Computed values

orthorhombic ErSCl in No. 59
functional: r2SCAN+rVV10
conventional cell volume (6 atoms): 154.3 Å³

rhombohedral cesium rhodium fluoride CsRhF₆ in No. 148
functional: DFT (r2SCAN)
conventional cell volume (hexagonal axes, 24 atoms): 417.8 Å³

low cristobalite (SiO₂)
functional: CHGNet 0.3.0 (machine-learned potential)
conventional cell volume: 186.3 Å³
number of atoms in the cell: 12

monoclinic Ag-In compound Ag₃In in No. 8
functional: DFT (PBEsol)
conventional cell volume: 434.0 Å³
number of formula units Z: 6

orthorhombic Ga₆AsSb₅ in No. 25
functional: rMS-RPBEl
conventional cell volume: 342.3 Å³
number of formula units Z: 1

cubic scandium thallium boride Sc₃TlB in No. 221
functional: DFT (PBEsol)
conventional cell volume (5 atoms): 99.40 Å³

monoclinic YPdCu₂AuPb in No. 8
functional: DFT (r2SCAN)
conventional cell volume (Z = 2): 213.6 Å³
volume per atom: 17.80 Å³

hexagonal Zr-Ru-Ga compound ZrRuGa in No. 189
functional: HISS
conventional cell volume (9 atoms): 145.7 Å³

orthorhombic lutetium silicide LuSi in No. 63
functional: PET-MAD-S 1.6 (machine-learned potential)
conventional cell volume (Z = 4): 157.5 Å³
volume per atom: 19.69 Å³

tetragonal Mn-Co-Al-Ga compound MnCo₂Al₂Ga₂ in No. 99
functional: PET-OMat-S (machine-learned potential)
conventional cell volume (Z = 1): 94.00 Å³

trigonal lithium manganese fluoride Li₂MnF₆ in No. 162
functional: CHGNet 0.3.0 (machine-learned potential)
conventional cell volume (9 atoms): 93.40 Å³
volume per atom: 10.38 Å³

tetragonal Gd₂Ge₂O₇ in No. 92
functional: hybrid DFT (HSE06)
conventional cell volume: 596.6 Å³
number of formula units Z: 4

orthorhombic YNaSSe in No. 65
functional: DFT (PBEsol)
conventional cell volume (16 atoms): 373.4 Å³

tetragonal Ti-Ta-Cu compound Ti₄TaCu₃ in No. 123
functional: hybrid DFT (HSE06)
remark: doubtful: it relaxed to a cell whose proportions differ from the given one's by over 8%
conventional cell volume (8 atoms): 122.6 Å³

orthorhombic In₂SeS in No. 31
functional: DFT (PBE)
conventional cell volume: 218.3 Å³
number of formula units Z: 2

Pt3Sb in Pm-3m
functional: DFT (r2SCAN)
conventional cell volume: 66.76 Å³
number of formula units Z: 1
volume per atom: 16.69 Å³